First-principles data

At the PET-OMAD-S (machine-learned potential) level, trigonal BaCa$_2$Bi$_2$ (P$\bar{3}$m1) shows a S(298.15 K) of 238.65 J/(mol K). According to r2SCAN, monoclinic Ni$_4$Rh$_3$ (C2/m) has an E_above_hull of 18 meV atom⁻¹, a cohesive energy of 4.97 eV atom⁻¹, a density of states at the Fermi level of 0.95 per eV per atom, an unrenormalized Sommerfeld coefficient γ$_0$ of 15.75 mJ/(mol K²) and a ρ$_{calc}$ of 10.58 g cm⁻³. According to r2SCAN, harmonic, trigonal Ca$_3$Ga$_3$TaSi$_2$O$_{14}$ (P321) has a r2SCAN ratio of the top to the bottom of the first phonon gap (1 if gapless) of 1.18, a r2SCAN zero-point vibrational energy of 75.7 meV atom⁻¹ and a phonon entropy at 298 K calculated with r2SCAN of 439 J/(mol K). At the r2SCAN level, orthorhombic PrCoSb$_3$ (Pbcm) shows an E_above_hull of 64 meV atom⁻¹, a density of states at the Fermi level of 0.43 per eV per atom, an unrenormalized Sommerfeld coefficient γ$_0$ of 5.05 mJ/(mol K²), a ρ$_{calc}$ of 7.79 g cm⁻³ and a total magnetic moment without the 4f contribution of 0.00 μB per formula unit. At the PET-OMat, harmonic, at constant volume, on a structure that the potential relaxed and DFT didn't level, tetragonal ErYO$_2$(SeO$_4$) (I4$_1$/a) shows a harmonic vibrational heat capacity at T = 298 K using a machine-learning force field (MLFF) of 172.8 J/(mol K). According to r2SCAN, orthorhombic CaCuGe (Pnma) has an E_above_hull of 0.0 meV atom⁻¹, a cohesive energy of 3.80 eV atom⁻¹, a density of states at the Fermi level of 0.28 per eV per atom, an unrenormalized Sommerfeld coefficient γ$_0$ of 2.01 mJ/(mol K²) and a ρ$_{calc}$ of 5.13 g cm⁻³. At the a learned potential, harmonic, on a structure that the potential relaxed and DFT didn't level, LiNbO3-type MgSnO$_3$ shows a first phononic band gap edge ratio from a machine-learned interatomic potential (upper/lower, 1 when there is no gap) of 1.14, a zero-point vibrational energy (ZPVE) from a machine-learning interatomic potential of 74.1 meV atom⁻¹ and a vibrational entropy at 298 K by a learned potential of 77.5 J/(mol K). According to r2SCAN, tetragonal CrMn$_2$SnN (P4/mmm) has an E_above_hull of 52 meV atom⁻¹, a cohesive energy of 3.93 eV atom⁻¹, a density of states at the Fermi level of 0.30 per eV per atom, an unrenormalized Sommerfeld coefficient γ$_0$ of 3.50 mJ/(mol K²), a ρ$_{calc}$ of 7.04 g cm⁻³ and a heat of formation with spin-orbit effects included of -0.328 eV atom⁻¹.